DFT results

| Compound | Symmetry | Functional | Remark | Result |
|---|---|---|---|---|
| CsHoSe2 | P63/mmc | DFT-PBE | - | volume of the conventional unit cell 260.5 Å³; number of formula units Z 2; volume per atom 32.56 Å³ |
| VW₃ | Immm | SevenNet-0 (machine-learned potential) | - | volume of the conventional unit cell (Z = 2) 124.7 Å³; volume per atom 15.59 Å³ |
| K₂N₂Se | C2/c | r2SCAN+rVV10 | - | volume of the conventional unit cell 470.0 Å³; number of atoms in the cell 20; volume per atom 23.50 Å³ |
| SrCo₂As₂ | I4/mmm | DFT (r2SCAN) | - | volume of the conventional unit cell 181.1 Å³; number of atoms in the cell 10; volume per atom 18.11 Å³ |
| Al4InNPAs3 | Cm | LC-ωPBE | - | volume of the conventional unit cell (20 atoms) 395.0 Å³; volume per atom 19.75 Å³ |
| ReAg | Cmmm | PET-OMat-S (machine-learned potential) | - | volume of the conventional unit cell 64.83 Å³; number of atoms in the cell 4 |
| HgZn₂S₂Se | R3m | DFT (r2SCAN) | - | volume of the conventional unit cell (hexagonal axes) 405.9 Å³; number of atoms in the cell 18 |
| BaCeP2 | Fd-3m | r2SCAN+rVV10 | - | volume of the conventional unit cell (Z = 16) 1837 Å³ |
| Na₇Co₂O₈ | Pm | DFT (r2SCAN) | - | volume of the conventional unit cell 227.8 Å³; number of atoms in the cell 17 |
| GaInAl2O6 | P-3m1 | DFT-PBEsol | - | volume of the conventional unit cell 102.6 Å³; number of formula units Z 1 |
| CsAgSnCl₆ | P312 | r2SCAN+rVV10 | - | volume of the conventional unit cell 300.9 Å³; number of formula units Z 1; volume per atom 33.43 Å³ |
| InAu₂ZnAl | P3m1 | SevenNet-0 (machine-learned potential) | - | volume of the conventional unit cell (5 atoms) 99.52 Å³ |
| Ti2Ir2SiGe | Pmn21 | SevenNet-l3i5 (machine-learned potential) | - | volume of the conventional unit cell 181.9 Å³; number of formula units Z 2 |
| PdSe₂ (palladium diselenide) | Pbca | rev-vdW-DF2 | doubtful: the cell's symmetry or starting geometry may have kept it from a lower structure | volume of the conventional unit cell (12 atoms) 241.4 Å³; volume per atom 20.12 Å³ |
| Ti₆PtGa | Pm3̄ | rSCAN | - | volume of the conventional unit cell (8 atoms) 127.8 Å³ |
| Cr₇Ge | C2/m | DFT (r2SCAN) | - | volume of the conventional unit cell (16 atoms) 217.3 Å³ |
| cubic lead fluoride | - | DFT (r2SCAN) | - | volume of the conventional unit cell 207.6 Å³; number of atoms in the cell 12; volume per atom 17.30 Å³ |
| PbAl2HfO6 | Amm2 | DFT (r2SCAN) | - | volume of the conventional unit cell (Z = 2) 223.1 Å³; volume per atom 11.16 Å³ |
| LiMgPdSn | F4̄3m | PET-MAD-S 1.6 (machine-learned potential) | - | volume of the conventional unit cell 269.2 Å³; number of atoms in the cell 16; volume per atom 16.83 Å³ |
| CaSc2Si2 | Pnma | DFT (r2SCAN) | - | volume of the conventional unit cell (Z = 4) 458.6 Å³ |
| Ti₂V₂In | I4/mmm | DFT (r2SCAN) | - | volume of the conventional unit cell (10 atoms) 167.6 Å³; volume per atom 16.76 Å³ |
| RbPbScBr₆ | P3̄1c | r2SCAN+rVV10 | - | volume of the conventional unit cell (18 atoms) 663.7 Å³; volume per atom 36.87 Å³ |
| HfWC₂ | P6₃/mmc | DFT-PBE | - | volume of the conventional unit cell (Z = 2) 90.32 Å³; volume per atom 11.29 Å³ |
| Zr2WSi6 | C222 | DFT-PBEsol | - | volume of the conventional unit cell (18 atoms) 272.1 Å³ |